Simulation summary

At the PBEsol level, Co1 O3 Rb2 (space group Cmce) (remark: not the ground state) shows a unit cell volume (Z = 8) of 869.4 Å³ and a volume per atom of 18.11 Å³.
According to PBE, Bi2 Te3 (space group R-3m) has a unit cell volume (hexagonal axes) of 553.6 Å³ and a number of formula units Z of 3.
At the r2SCAN level, H6 Li1 Rh1 Sr2 (space group Fm-3m) shows a cell volume (40 atoms) of 451.2 Å³.
At the r2SCAN level, C5 Nb4 Ta2 (space group C2/m) shows a volume of the conventional unit cell of 267.3 Å³, a number of atoms in the cell of 22 and a volume per atom of 12.15 Å³.
At the PBEsol level, Al7PAs4Sb2 (space group R3m) shows a cell volume V (hexagonal axes, 42 atoms) of 1016 Å³.
At the r2SCAN level, Nb12 O44 Sn7 (space group P-1) shows a unit cell volume of 771.1 Å³ and a number of formula units Z of 1.
At the r2SCAN level, Ca1 S2 (space group C2/c) shows a unit-cell volume of 268.8 Å³ and a number of atoms in the cell of 12.
At the PET-MAD-S 1.6+D3(BJ) (machine-learned potential) level, AlBNP (space group P3m1) shows a cell volume V of 45.39 Å³, a number of atoms in the cell of 4 and a volume per atom of 11.35 Å³.
According to PET-OMat-S (machine-learned potential), La3 N3 Zn1 (space group P4/mmm) has a cell volume (7 atoms) of 128.4 Å³.
According to r2SCAN, Zn2NF (space group Pna21) has a cell volume of 259.0 Å³, a number of atoms in the cell of 16 and a volume per atom of 16.19 Å³.
At the PBEsol level, BaPbTi2O6 (space group P4/mmm) shows a unit cell volume (10 atoms) of 122.8 Å³.
At the MACE-MPA-0+D3(BJ) (machine-learned potential) level, Bi2 S1 Te2 (space group C2/m) shows a cell volume V (10 atoms) of 309.3 Å³.
At the r2SCAN+rVV10 level, h-BN (space group P63/mmc) shows a cell volume (Z = 2) of 35.39 Å³ and a volume per atom of 8.847 Å³.
At the PBE level, ordered Sn0.25Ge0.25Si0.5O2 (space group C2) shows a unit cell volume (24 atoms) of 389.6 Å³.
At the optB88-vdW level, TiAl4 (space group I4/m) shows a unit-cell volume of 163.1 Å³ and a number of formula units Z of 2.
According to r2SCAN, Cr1 Si1 (space group I41md) has a unit cell volume (8 atoms) of 101.8 Å³.
According to r2SCAN, Ga1 Pd2 (space group Pnma) has a unit cell volume of 175.2 Å³ and a number of formula units Z of 4.
At the HSE06 level, In2S (space group P-3m1) shows a conventional cell volume of 79.02 Å³, a number of formula units Z of 1 and a volume per atom of 26.34 Å³.
At the vdW-DF2 level, Se5 Sn1 Sr2 (space group P21212) shows a cell volume (64 atoms) of 1935 Å³ and a volume per atom of 30.23 Å³.
According to HISS, Cd1 Pb4 S3 Se2 (space group I4mm) has a unit-cell volume of 528.8 Å³ and a number of formula units Z of 2.
According to r2SCAN, As1 Hf5 Sb3 (space group P63/mcm) has a conventional cell volume (18 atoms) of 371.0 Å³.
At the r2SCAN level, TiCo6Al5 (space group Cmmm) shows a volume of the unit cell (24 atoms) of 276.4 Å³.
At the PET-OMAD-S+D3(BJ) (machine-learned potential) level, Cl6 Rb1 Sb1 Sr1 (space group P312) (remark: doubtful: it relaxed to a cell whose proportions differ from the given one's by over 8%) shows a unit-cell volume (9 atoms) of 290.4 Å³.
According to r2SCAN, In2 Pb1 Ti3 (space group Pmma) has a conventional cell volume (Z = 2) of 238.8 Å³.
At the HSE06 level, Ga2AlBSb4 (space group P-42m) shows a unit cell volume (8 atoms) of 207.8 Å³.
At the r2SCAN level, Ag1 Hf4 Pd1 (space group P4/mmm) shows a cell volume (Z = 1) of 118.6 Å³.
At the PET-OMAD-S+D3(BJ) (machine-learned potential) level, BiSbSe2Te (space group R3m) shows a unit cell volume (hexagonal axes) of 408.2 Å³ and a number of atoms in the cell of 15.
At the r2SCAN+rVV10 level, Mg1 P4 (space group P21/c) shows a cell volume (10 atoms) of 195.2 Å³.
According to r2SCAN+rVV10, Bi2 O3 (space group Pnma) has a volume of the conventional unit cell (Z = 4) of 347.6 Å³.
At the r2SCAN level, Al1 Co1 Fe1 Li2 S5 (space group P1) shows a unit cell volume (10 atoms) of 194.6 Å³ and a volume per atom of 19.46 Å³.
At the PBEsol level, Hf2 Na1 O6 Zr1 (space group Cm) shows a unit-cell volume (20 atoms) of 249.0 Å³ and a volume per atom of 12.45 Å³.
At the r2SCAN level, Ag1 F3 Ni1 (space group Cmcm) shows a unit-cell volume of 240.4 Å³ and a number of formula units Z of 4.